First-principles data

With HSE, we obtain for SnGe6Se3S2Te2 (space group Imm2) a calculated bandgap energy of 0.3 eV.
Calculations on AuPd8Sb2 (space group C2/m) with r²SCAN yield a σ_abs/V for a small spherical nanoparticle in water at λ = 400–700 nm of 19 μm²/μm³ and a σ_abs/V for a small spherical nanoparticle in water at λ = 700–1350 nm of 5.2 μm²/μm³.
Calculations on CeNa2Sb2Se6 (space group C2/m) with r2SCAN+rVV10 yield a ΔE_hull of 50 meV/atom, an energy of cohesion of 3.60 eV atom⁻¹, a density of 4.92 g/cm^3 and a formation energy with SOC of -1.015 eV atom⁻¹.
Calculations on VFeCoNi (space group Pmmm) with r²SCAN yield a local magnetic moment on V of -1.49 μB, a local magnetic moment on Fe of 2.53 μB, a local magnetic moment on Co of 1.23 μB and a local magnetic moment on Ni of 0.05 μB.
Calculations on the Mg_{Zn}-S_{O} associate in ZnO with HSE (remark: the host may rearrange around S_O(+2)) yield a binding energy of the complex (EF at the VBM, positive if bound) of -0.34 eV.
With r²SCAN, we obtain for CaSbF5 (space group Cc) (remark: signs depend on the cell's orientation) an electro-optic coefficient r21 of -0.37 pm/V, an electro-optic coefficient r51 of -0.36 pm/V, an electro-optic coefficient r31 of -0.05 pm/V and an electro-optic coefficient r13 of -0.04 pm/V.
With r2SCAN+rVV10 with HSE06 band edges, we obtain for trigonal Ti2O (0001) on a trigonal Te (10-10) substrate (remark: this method failed a lab check: a barrier's change between two metals on one substrate) a barrier height ΦBn of 0.35 eV and a barrier height ΦBp of 0.06 eV.
With r²SCAN, we obtain for Ga2CuMg (space group R3m) a plasma frequency ωp of 6.94 eV, a Fermi velocity vF (rms) of 12.2 ×10⁵ m/s, a bulk resistivity × electron mean free path of 12.8 ×10⁻¹⁶ Ω m², a min. plasma freq. of 6.41 eV, a Drude plasma energy (maximum over directions) of 7.20 eV and a ρλ product along the best axis of 12.1 ×10⁻¹⁶ Ω m².